When olivine Mg$_{2}$GeO$_{4}$ is calculated with r²SCAN, the heat capacity at constant volume (50 K) is 9.8 J/(mol K), the heat capacity at constant volume (100 K) is 39.9 J/(mol K), the heat capacity at constant volume (200 K) is 95.2 J/(mol K), the heat capacity at constant volume (298 K) is 126.0 J/(mol K), the heat capacity at constant volume (600 K) is 158.9 J/(mol K) and the heat capacity at constant volume (1000 K) is 168.7 J/(mol K). When RbLaSi(CN$_{2}$)$_{4}$ [#82] is calculated with r²SCAN, the heat capacity at constant volume (50 K) is 74 J/(mol K), the heat capacity at constant volume (100 K) is 132 J/(mol K), the heat capacity at constant volume (200 K) is 198 J/(mol K), the heat capacity at constant volume (298 K) is 240 J/(mol K), the heat capacity at constant volume (600 K) is 304 J/(mol K) and the heat capacity at constant volume (1000 K) is 339 J/(mol K). We ran r²SCAN on Mg$_{4}$Ir$_{7}$P$_{6}$ [#229] and found that its convex hull distance ΔE$_{hull}$ is 0.0 meV/atom, its cohesion energy is 5.24 eV/atom, its DOS at E$_{F}$ is 0.24 per eV per atom, its bare Sommerfeld coefficient is 9.4 mJ/(mol K²), its density is 11.04 g/cm3 and its formation energy with SOC is -0.688 eV/atom. When Y$_{2}$MgPd$_{9}$ [#123] is calculated with r²SCAN, the convex hull distance ΔE$_{hull}$ is 13 meV/atom, the cohesion energy is 4.64 eV/atom, the DOS at E$_{F}$ is 0.73 per eV per atom, the bare Sommerfeld coefficient is 20.8 mJ/(mol K²) and the density is 9.70 g/cm3. When Sr3Fe2O7 [I4/mmm] is calculated with r²SCAN+U, the heat capacity at constant volume (50 K) is 36 J/(mol K), the heat capacity at constant volume (100 K) is 113 J/(mol K), the heat capacity at constant volume (200 K) is 211 J/(mol K), the heat capacity at constant volume (298 K) is 252 J/(mol K), the heat capacity at constant volume (600 K) is 286 J/(mol K) and the heat capacity at constant volume (1000 K) is 294 J/(mol K). We ran r²SCAN, harmonic, at constant volume on BaNb$_{2}$O$_{6}$ [#55] and found that its r2SCAN harmonic phonon heat capacity at 298 K is 174.6 J/(mol K). When HfZr$_{4}$Zn [#123] is calculated with r²SCAN, the convex hull distance ΔE$_{hull}$ is 65 meV/atom, the cohesion energy is 5.16 eV/atom, the DOS at E$_{F}$ is 1.38 per eV per atom, the bare Sommerfeld coefficient is 19.50 mJ/(mol K²), the density is 7.79 g/cm3 and the formation energy with SOC is -0.060 eV/atom. When ZrPN₃ [C2/c] is calculated with r²SCAN, the S$_{vib}$(50 K) is 3.0 J/(mol K), the S$_{vib}$(100 K) is 13.0 J/(mol K), the S$_{vib}$(200 K) is 40.0 J/(mol K), the S$_{vib}$(298 K) is 67.0 J/(mol K), the S$_{vib}$(600 K) is 133.0 J/(mol K) and the S$_{vib}$(1000 K) is 190.5 J/(mol K). We ran PBEsol+DMFT on the (100) facet of SrRh$_{2}$Sn$_{2}$ [#139] (6.6 Å thick film) and found that its coefficient of the T-linear term in the electronic heat capacity is 7.875 mJ/(mol K²). We ran r²SCAN on RhPt$_{2}$B [#8] and found that its convex hull distance ΔE$_{hull}$ is 87 meV/atom, its cohesion energy is 5.94 eV/atom, its DOS at E$_{F}$ is 0.61 per eV per atom, its bare Sommerfeld coefficient is 5.76 mJ/(mol K²), its density is 16.03 g/cm3 and its formation energy with SOC is -0.177 eV/atom. We ran r²SCAN on Ba$_{2}$In$_{5}$Sn$_{3}$ [#72] and found that its convex hull distance ΔE$_{hull}$ is 26 meV/atom, its cohesion energy is 3.04 eV/atom, its DOS at E$_{F}$ is 0.35 per eV per atom, its bare Sommerfeld coefficient is 8.2 mJ/(mol K²), its density is 6.36 g/cm3 and its formation energy with SOC is -0.454 eV/atom. We ran r²SCAN on NbPdPtAl [#99] and found that its convex hull distance ΔE$_{hull}$ is 65 meV/atom, its cohesion energy is 5.70 eV/atom, its DOS at E$_{F}$ is 0.56 per eV per atom, its bare Sommerfeld coefficient is 5.28 mJ/(mol K²), its density is 11.55 g/cm3 and its formation energy with SOC is -0.742 eV/atom. When TiMnPdCd [#47] is calculated with PBEsol+DMFT, the coefficient of the T-linear term in the electronic heat capacity is 45.32 mJ/(mol K²). We ran r²SCAN+rVV10 on PtSbS$_{4}$ [#12] and found that its convex hull distance ΔE$_{hull}$ is 77 meV/atom, its cohesion energy is 3.81 eV/atom, its DOS at E$_{F}$ is 0.65 per eV per atom, its bare Sommerfeld coefficient is 9.12 mJ/(mol K²), its density is 5.81 g/cm3 and its formation energy with SOC is -0.275 eV/atom. We ran PBEsol+DMFT on VWZr$_{2}$C$_{4}$ [#166] (using the VWTi$_{2}$C$_{4}$ cell parameters) and found that its coefficient of the T-linear term in the electronic heat capacity is 6.936 mJ/(mol K²). When Cr$_{2}$Ga [#139] is calculated with PBEsol+DMFT, the coefficient of the T-linear term in the electronic heat capacity is 9.216 mJ/(mol K²). We ran r²SCAN+rVV10 on CsFeScSe$_{3}$ [#63] and found that its convex hull distance ΔE$_{hull}$ is 27 meV/atom, its cohesion energy is 4.39 eV/atom, its DOS at E$_{F}$ is 0.07 per eV per atom, its bare Sommerfeld coefficient is 1.08 mJ/(mol K²) and its density is 4.77 g/cm3. When Tm2Si2O7 [C2/m] is calculated with r²SCAN, the S$_{vib}$(50 K) is 13 J/(mol K), the S$_{vib}$(100 K) is 50 J/(mol K), the S$_{vib}$(200 K) is 125 J/(mol K), the S$_{vib}$(298 K) is 191 J/(mol K), the S$_{vib}$(600 K) is 343 J/(mol K) and the S$_{vib}$(1000 K) is 473 J/(mol K). When ZnPtF6 [R-3] is calculated with r²SCAN, the S$_{vib}$(50 K) is 16.0 J/(mol K), the S$_{vib}$(100 K) is 54.4 J/(mol K), the S$_{vib}$(200 K) is 129.6 J/(mol K), the S$_{vib}$(298 K) is 189.6 J/(mol K), the S$_{vib}$(600 K) is 314.4 J/(mol K) and the S$_{vib}$(1000 K) is 412.8 J/(mol K). We ran r²SCAN on MnRh$_{8}$Pt$_{2}$ [#12] and found that its convex hull distance ΔE$_{hull}$ is 65 meV/atom, its cohesion energy is 5.38 eV/atom, its DOS at E$_{F}$ is 1.26 per eV per atom, its bare Sommerfeld coefficient is 32.8 mJ/(mol K²), its density is 13.68 g/cm3 and its formation energy with SOC is -0.101 eV/atom. We ran r²SCAN on YRh$_{3}$O$_{6}$ [#65] and found that its convex hull distance ΔE$_{hull}$ is 40 meV/atom, its cohesion energy is 5.38 eV/atom, its DOS at E$_{F}$ is 0.27 per eV per atom, its bare Sommerfeld coefficient is 6.3 mJ/(mol K²) and its density is 7.05 g/cm3. When Y5Mg4Ru4 [I4/mmm] (element: Ru) is calculated with a learned potential, harmonic, at constant volume, without any electrons' part, on a structure that the potential relaxed and DFT didn't, the MLIP harmonic C$_{V}$(298 K) is 309 J/(mol K). When NaCu$_{2}$(SeO$_{4}$)$_{2}$(OH)$_{2}$ [#12] is calculated with r²SCAN, the heat capacity at constant volume (50 K) is 61 J/(mol K), the heat capacity at constant volume (100 K) is 136 J/(mol K), the heat capacity at constant volume (200 K) is 231 J/(mol K), the heat capacity at constant volume (298 K) is 289 J/(mol K), the heat capacity at constant volume (600 K) is 366 J/(mol K) and the heat capacity at constant volume (1000 K) is 393 J/(mol K). We ran PBEsol+DMFT on NiV$_{2}$S$_{4}$ [#12] (using the NiAl$_{2}$S$_{4}$ cell parameters) and found that its coefficient of the T-linear term in the electronic heat capacity is 33.642 mJ/(mol K²). When Be₂AgCl₆ [C2/c] is calculated with r²SCAN, the convex hull distance ΔE$_{hull}$ is 67 meV/atom, the cohesion energy is 3.24 eV/atom, the DOS at E$_{F}$ is 0.27 per eV per atom, the bare Sommerfeld coefficient is 5.67 mJ/(mol K²) and the density is 2.89 g/cm3. We ran r²SCAN+U on WMnMg₂O₆ [R3] and found that its heat capacity at constant volume (50 K) is 20 J/(mol K), its heat capacity at constant volume (100 K) is 66 J/(mol K), its heat capacity at constant volume (200 K) is 145 J/(mol K), its heat capacity at constant volume (298 K) is 187 J/(mol K), its heat capacity at constant volume (600 K) is 230 J/(mol K) and its heat capacity at constant volume (1000 K) is 242 J/(mol K). We ran r²SCAN on Ag$_{3}$Au$_{2}$In$_{2}$ [#12] and found that its convex hull distance ΔE$_{hull}$ is 72 meV/atom, its cohesion energy is 2.99 eV/atom, its DOS at E$_{F}$ is 0.27 per eV per atom, its bare Sommerfeld coefficient is 4.48 mJ/(mol K²), its density is 11.96 g/cm3 and its formation energy with SOC is -0.097 eV/atom. We ran r²SCAN on La5Si2C2 [Pbam] and found that its convex hull distance ΔE$_{hull}$ is 0.0 meV/atom, its cohesion energy is 5.46 eV/atom, its DOS at E$_{F}$ is 0.16 per eV per atom, its bare Sommerfeld coefficient is 3.33 mJ/(mol K²) and its density is 5.62 g/cm3. We ran PBEsol+DMFT on Hf2VSe4Te2 [P3m1] and found that its coefficient of the T-linear term in the electronic heat capacity is 20.619 mJ/(mol K²). When FeCo$_{4}$Ga [#156] is calculated with a learned potential, quasi-harmonic to first order, at constant pressure, without any electrons' part, on a structure that the potential relaxed and DFT didn't, the MLIP-predicted specific heat at constant pressure at 300 K is 140.4 J/(mol K). When PdAl$_{2}$ [#225] is calculated with PET-OMAD-S (machine-learned potential), the lowest optical phonon frequency at Γ (imaginary shown as negative) is 244.7 cm⁻¹, the coefficient of linear expansion at 300 K averaged over the three principal axes is 6.303 ×10⁻⁶ K⁻¹, the average Grüneisen parameter at 300 K is 1.040, the C$_{p}$ at 300 K is 68.55 J/(mol K) and the standard entropy at 298.15 K is 83.13 J/(mol K). In experiments on HfOs (Pm-3m), the formation enthalpy is -93.4 kJ/mol, or -0.484 eV/atom. When CsCl-type HfOs is calculated with r²SCAN, the convex hull distance ΔE$_{hull}$ is 0.0 meV/atom, the cohesion energy is 8.01 eV/atom, the DOS at E$_{F}$ is 0.13 per eV per atom, the bare Sommerfeld coefficient is 0.62 mJ/(mol K²), the density is 17.93 g/cm3 and the formation energy with SOC is -0.779 eV/atom.